Q: What does DFT-r2SCAN give for MgZr6Zn23 [Fm-3m]?
A: The Mg-site V_zz is 0.00 ×10²¹ V/m², the Zr-site V_zz is 3.76 ×10²¹ V/m², the zirconium electric field gradient (EFG) asymmetry parameter is 0.00, the Zr quadrupolar coupling magnitude is 16.0 MHz and the highest-frequency Zr NQR line is 4.80 MHz.